We ran r2SCAN+rVV10 on Ti(TeO3)2 (space group P3) and found that its magnetic moment per formula unit is 0.00 μB.